Simulation summary

| formula | space group | method | remark | result | lab value |
|---|---|---|---|---|---|
| tetragonal Ca-Sc-Au compound CaScAu₂ | P4/mmm | r2SCAN | - | energy above the hull (EAH) 62 meV/atom; E_coh 4.03 eV per atom; DOS at the Fermi level 0.63 per eV per atom; unenhanced Sommerfeld coefficient γ 5.96 mJ/(mol K²); D_calc 9.47 g/cm^3; formation energy with SOC -0.816 eV per atom | - |
| tetragonal Sc-Pt compound Sc₅Pt₃ | P4/ncc | r2SCAN | - | energy above the hull (EAH) 22 meV/atom; E_coh 5.74 eV per atom; DOS at the Fermi level 0.81 per eV per atom; unenhanced Sommerfeld coefficient γ 15.20 mJ/(mol K²); D_calc 8.43 g/cm^3; formation energy with SOC -1.088 eV per atom | - |
| orthorhombic MnTi₂SbO₈ | Cmmm | r²SCAN+U | - | vibrational contribution to the entropy at 50 K 7 J/(mol K); vibrational contribution to the entropy at 100 K 36 J/(mol K); vibrational contribution to the entropy at 200 K 118 J/(mol K); vibrational contribution to the entropy at 298 K 196 J/(mol K); vibrational contribution to the entropy at 600 K 371 J/(mol K); vibrational contribution to the entropy at 1000 K 515 J/(mol K) | - |
| glassy FeCrB (atomic ratio Fe:Cr:B = 63:27:10) | - | r2SCAN | a learned potential made the glass | phonon contribution to the entropy at 300 K 3.36 k_B per atom; phonon zero-point energy 41.6 meV/atom | - |
| orthorhombic Ba-Ag-Al compound BaAg₂Al₅ | Immm | r2SCAN | - | energy above the hull (EAH) 20 meV/atom; E_coh 3.42 eV per atom; DOS at the Fermi level 0.30 per eV per atom; unenhanced Sommerfeld coefficient γ 5.68 mJ/(mol K²); D_calc 4.89 g/cm^3 | - |
| BaC2 | C2/c | r2SCAN | - | CV at 50 K 22.8 J/(mol K); CV at 100 K 44.1 J/(mol K); CV at 200 K 59.1 J/(mol K); CV at 298 K 63.0 J/(mol K); CV at 600 K 67.5 J/(mol K); CV at 1000 K 70.8 J/(mol K) | BaC2 (I4/mmm): heat capacity 63.9 J/(mol K) (298.15 K) |
| orthorhombic Nb | Fddd | PBEsol+DMFT | - | electronic heat capacity coefficient 2.924 mJ/(mol K²) | Nb (Im-3m): Sommerfeld coefficient 7.9 mJ/(mol K²) (low-temperature calorimetry) |
| HfAgB | Cmcm | r2SCAN | - | energy above the hull (EAH) 44 meV/atom; E_coh 5.67 eV per atom; DOS at the Fermi level 0.26 per eV per atom; unenhanced Sommerfeld coefficient γ 1.83 mJ/(mol K²); D_calc 11.74 g/cm^3; formation energy with SOC -0.528 eV per atom | - |